Simulation summary

We ran Boltzmann equation in PET-OMat, on a structure that the potential relaxed and DFT didn't on Ca3Cr2Si3O12 (space group Ia-3d) (temperature: 600) and found that its mean width of the phonons, as a share of their frequency, at 600 K by the Boltzmann equation in a learned potential is 2.37 %, its share of the lattice thermal conductivity that is tunnelling between modes at 600 K by the Boltzmann equation in a learned potential is 30.21 %, its share of the heat-carrying phonons' scattering that is by four-phonon collisions at 600 K by the Boltzmann equation in a learned potential is 4.9 % and its free path beyond which half of the heat is carried at 600 K by the Boltzmann equation in a learned potential is 24.6 nm.
We ran r2SCAN meta-GGA on ScZrSe3 (space group C2/m) and found that its formation energy is -1.7 eV per atom.
We ran r2SCAN+rVV10 on C18H14Cl2N2Pd (space group C2/c) and found that its electron density of states mass is 7.3 m_e, its effective density of conduction states at 300 K is 4.9e+20 per cm³, its distance to the next conduction band is 0.00 eV, its hole mass is 19 m_e, its hole density of states mass is 16 m_e and its effective density of valence states at 300 K is 1.6e+21 per cm³.
When In2TeS (space group Ima2) (+2.4% biaxial strain in the (001) plane) is calculated with PET-OMat-S (machine-learned potential), the volume is 32 Å³ per atom.
When Rb2Cd2SbBi (space group P4mm) (on the lattice of Rb2Cd2AsBi) is calculated with GGA-PBEsol, the density of states within about 0.2 eV of the Fermi level is 0.080 states/eV per atom, the shear modulus (Hill average) is 11.57 GPa, the Young's modulus (Hill average) is 30.83 GPa, the elastic constant C11 is 56.43 GPa, the elastic constant C12 is 17.62 GPa and the elastic constant C13 is 20.99 GPa.
We ran HSE06 hybrid DFT on the (0 0 1) Ba3(CO3)Cl4 surface (space group Pnma) (Cl termination above Ba, from the bulk band edges) and found that its surface ionization energy is 6.8 eV.
When CdMn3Cl8 (space group R-3m) is calculated with r2SCAN+U+rVV10, the energy above hull is 3 meV/atom and the density is 3.32 g/cm³.
We ran GGA-PBEsol on Lu4SnC2As (space group P-6m2) and found that its lowest optical phonon at the zone centre (negative if imaginary) is 46.22 cm⁻¹.
We ran r2SCAN meta-GGA on a neutral Si monovacancy (V_Si) in 1H-CaAlSi (silicon chemical potential at its upper limit) and found that its unrelaxed formation energy is 2.17 eV.
We ran r2SCAN meta-GGA on CsNa3U4Mo2O20 (space group P-1) and found that its field gradient Vzz (Cs) is -12.1 ×10²¹ V/m², its field gradient's asymmetry (Cs) is 0.41, its quadrupole coupling size (Cs) is 1.00 MHz, its highest NQR line (Cs) is 0.211 MHz, its field gradient Vzz (Mo) is -9.03 ×10²¹ V/m² and its field gradient's asymmetry (Mo) is 0.96.
When YWO4 (space group Cmmm) is calculated with r2SCAN meta-GGA, the formation energy is -2.8 eV per atom.
We ran HSE06 hybrid DFT on Cd on the S site (Cd_S) in MgCd3S4 (space group P-43m) and found that its transition level above valence band (+2/+1) is 2.04 eV, its transition level below conduction band (+2/+1) is 0.66 eV, its transition level above valence band (+1/0) is 2.07 eV and its transition level below conduction band (+1/0) is 0.63 eV.
We ran r2SCAN meta-GGA on KH2PO4 (space group I-42d) and found that its quadrupole coupling size (H) is 0.033 MHz, its highest NQR line (H) is 0.026 MHz, its field gradient Vzz (P) is 0.54 ×10²¹ V/m², its field gradient's asymmetry (P) is 0.00, its field gradient Vzz (O) is 9.10 ×10²¹ V/m² and its field gradient's asymmetry (O) is 0.57.
We ran GGA-PBEsol on LiInGa4Se8 (space group P-42m) and found that its elastic constant C33 is 37.87 GPa, its elastic constant C44 is 16.45 GPa, its Poisson's ratio (Hill average) is 0.282, its longitudinal speed of sound in a polycrystal is 3.378 km/s, its transverse speed of sound in a polycrystal is 1.862 km/s and its elastic Debye temperature is 212.1 K.
When Fr2NbOF5 (space group I4mm) is calculated with r2SCAN meta-GGA, the electrons per atom (filled shells, Nb 4d) is 2.4, the band centre from the valence band top (filled shells, Nb 4d) is -3.09 eV, the electrons per atom (filled shells, O 2p) is 4.7, the band centre from the valence band top (filled shells, O 2p) is -0.38 eV, the electrons per atom (filled shells, F 2p) is 5.6 and the band centre from the valence band top (filled shells, F 2p) is -2.16 eV.
When electrons as charge carriers in ZnWN2 (space group P6_3mc) is calculated with HSE06+SOC, the Seebeck coefficient at 300 K (doping 1e+18 per cm³) is -496 μV/K, the Seebeck coefficient at 300 K (doping 1e+19 per cm³) is -303 μV/K, the Seebeck coefficient at 300 K (doping 1e+20 per cm³) is -141 μV/K and the Seebeck coefficient at 300 K (doping 1e+21 per cm³) is -47 μV/K.